Computed values

Task: estimate the VASP (PBEsol with hybrid band edges) result for 4H-SiC:Ga ([Ga] = 10^20.6 cm⁻³, growth temperature 2200 °C, anion share 1).
Answer: supersaturation 0.874 eV

Q: What does HSE06 defect energies in mass-action equilibrium give for a crystal of CuScO2 with calcium doping of 10^19.4 per cm³, thermally annealed at 400 °C following 1100 °C growth at anion share 0.5 and copper share 1 under hydrogen at 10^−1 bar (remark: hydrogen from H2 or its compound with the anion, whichever gives it the lower chemical potential)?
A: The supersaturation is -0.246 eV.

Task: estimate the VASP (PBEsol with hybrid band edges) result for diamond (C) doped with beryllium to 10^19 cm⁻³ at a growth temperature of 1100 °C.
Answer: supersaturation 3.49 eV

Q: What does VASP (PBEsol with hybrid band edges) give for MoTe2 with 20% MoSe2, doped with 10^20.52 cm⁻³ Ti, grown at 710 °C with anion share 0.8?
A: The supersaturation is 0.659 eV.

Task: estimate the VASP (PBEsol with hybrid band edges) result for MgTe with 15% ZnTe, doped with 10^16 cm⁻³ Na, grown at 1000 °C with anion share 1.
Answer: supersaturation -1.00 eV

Q: What does HSE (33% exact exchange) defect energies in mass action give for a solid solution of 5 mol% GaP in GaAs, Zn-doped at a level of 10^16 cm⁻³, grown under hydrogen (10^−2 bar, 700 °C, anion share 0.89) and thermally annealed at 500 °C?
A: The supersaturation is -1.23 eV.

Q: What does our DFT code (r2SCAN) give for the cubic phase of BN grown with anion share 1 at 1600 °C and containing beryllium impurities at 10^18.5 per cm³?
A: The supersaturation is -0.835 eV.